DFT results

Within PET-OMat-S+D3(BJ) (machine-learned potential), monoclinic ZrHfO$_{4}$ (P2/c, no. 13) is found to have a conventional cell volume (12 atoms) of 170.1 Å³ and a volume per atom of 14.18 Å³.

rhombohedral LiHgTe$_{2}$ (R$\bar{3}$m, no. 166) was studied in r2SCAN+rVV10, where its conventional cell volume (hexagonal axes) equals 305.6 Å³, its number of formula units Z equals 3 and its volume per atom equals 25.47 Å³.

tetragonal KAuSe$_{2}$ (P4/mbm, no. 127) was studied in optB86b-vdW, where its unit cell volume equals 217.0 Å³, its number of atoms in the cell equals 8 and its volume per atom equals 27.13 Å³.

Within SevenNet-0 (machine-learned potential), tetragonal Nb$_{2}$S$_{5}$ (I4/mmm, no. 139) is found to have a volume of the unit cell (14 atoms) of 482.9 Å³.

hexagonal ScRu$_{6}$P$_{4}$ (P$\bar{6}$m2, no. 187) was studied in r2SCAN meta-GGA, where its unit-cell volume equals 150.0 Å³ and its number of atoms in the cell equals 11.

Within optB86b-vdW, tetragonal ScNb$_{2}$Al (P4/mmm, no. 123) is found to have a volume of the unit cell of 72.57 Å³ and a number of atoms in the cell of 4.

monoclinic Y$_{6}$AlGaSe$_{4}$ (C2/m, no. 12) was studied in DFT (PBEsol), where its unit cell volume equals 572.0 Å³ and its number of formula units Z equals 2.

monoclinic Ru$_{5}$Rh$_{2}$ (C2/m, no. 12) was studied in r2SCAN meta-GGA, where its unit cell volume (Z = 2) equals 190.2 Å³.

trigonal AgAlS$_{2}$ (P3m1, no. 156) was studied in r2SCAN+rVV10, where its cell volume V (Z = 1) equals 72.52 Å³ and its volume per atom equals 18.13 Å³.

Within WC, tetragonal Cd$_{2}$HfZrO$_{6}$ (P4/mmm, no. 123) is found to have a unit cell volume (10 atoms) of 135.8 Å³ and a volume per atom of 13.58 Å³.

Within r2SCAN meta-GGA, HfTiWC3 (Imm2) is found to have a volume of the conventional unit cell of 130.7 Å³, a number of atoms in the cell of 12 and a volume per atom of 10.89 Å³.

Within MS0, tetragonal UIrGa$_{5}$ (P4/mmm, no. 123) is found to have a unit cell volume of 120.8 Å³ and a number of atoms in the cell of 7.

Within TM, SrNi2Al9 (P6/mmm) is found to have a conventional cell volume of 206.1 Å³, a number of formula units Z of 1 and a volume per atom of 17.17 Å³.

monoclinic VS$_{3}$ (C2/m, no. 12) was studied in r2SCAN meta-GGA, where its unit-cell volume equals 317.6 Å³ and its number of atoms in the cell equals 16.

Ca2SnF8 (C2/m) was studied in r2SCAN+D3(BJ)-ATM, where its cell volume equals 301.5 Å³ and its number of formula units Z equals 2.

LiPb (Amm2) was studied in PBE+D3(BJ), where its cell volume V equals 91.99 Å³, its number of formula units Z equals 2 and its volume per atom equals 23.00 Å³.

Sr2AuAs (R3m) was studied in PBEsol+D3(BJ), where its volume of the conventional unit cell (hexagonal axes, 12 atoms) equals 362.6 Å³.

orthorhombic LuPtZn (Pnma, no. 62) was studied in DFT (PBEsol), where its unit cell volume (12 atoms) equals 217.7 Å³ and its volume per atom equals 18.14 Å³.

tetragonal CuAl (P4/mmm, no. 123) was studied in SevenNet-0 (machine-learned potential) (remark: doubtful: it relaxed to a cell whose proportions differ from the given one's by over 8%), where its unit cell volume equals 26.84 Å³, its number of atoms in the cell equals 2 and its volume per atom equals 13.42 Å³.

rhombohedral Y$_{8}$C$_{3}$O (R$\bar{3}$m, no. 166) was studied in rev-vdW-DF2, where its cell volume V (hexagonal axes) equals 780.8 Å³, its number of formula units Z equals 3 and its volume per atom equals 21.69 Å³.

Within vdW-DF2, tetragonal Zr$_{2}$PdH$_{2}$ (I4/mmm, no. 139) is found to have a cell volume of 139.3 Å³, a number of formula units Z of 2 and a volume per atom of 13.93 Å³.

hcp Co (P6$_{3}$/mmc, no. 194) was studied in MACE-MPA-0 (machine-learned potential), where its cell volume equals 21.73 Å³, its number of atoms in the cell equals 2 and its volume per atom equals 10.87 Å³.

Within r2SCAN+U, monoclinic Pb$_{4}$Bi$_{3}$Fe$_{2}$Cr$_{3}$O$_{16}$ (Cm, no. 8) is found to have a cell volume V (56 atoms) of 840.6 Å³.

hexagonal YAgO$_{2}$ (P6$_{3}$/mmc, no. 194) was studied in r2SCAN meta-GGA, where its unit cell volume (Z = 2) equals 131.9 Å³.

monoclinic Sr$_{2}$CP$_{2}$ClBr (Cm, no. 8) was studied in DFT-LDA, where its cell volume V equals 366.0 Å³ and its number of atoms in the cell equals 14.

Within r2SCAN meta-GGA, triclinic AuScO (P$\bar{1}$, no. 2) is found to have a conventional cell volume (Z = 24) of 1057 Å³.

Within DFT (PBEsol), tetragonal TaNb$_{2}$Sb$_{3}$ (I4$_{1}$md, no. 109) is found to have a unit cell volume (Z = 4) of 496.4 Å³.

Within DFT-LDA, CuAlCl2Br2 (Cm) is found to have a volume of the conventional unit cell of 263.9 Å³, a number of formula units Z of 2 and a volume per atom of 21.99 Å³.

3R-CuInO$_{2}$ was studied in r2SCAN meta-GGA, where its volume of the unit cell (hexagonal axes, Z = 3) equals 165.0 Å³.

Within HSE06 hybrid DFT, orthorhombic MgNiGeO$_{4}$ (Imma, no. 74) is found to have a cell volume (Z = 4) of 288.1 Å³ and a volume per atom of 10.29 Å³.

orthorhombic Na$_{2}$HgHfF$_{8}$ (P222, no. 16) was studied in r2SCAN meta-GGA, where its volume of the unit cell (12 atoms) equals 156.0 Å³.

Within PET-OMat-S+D3(BJ) (machine-learned potential), InGaAl₃As₃Sb₂ (C222) is found to have a unit-cell volume of 1055 Å³ and a number of formula units Z of 4.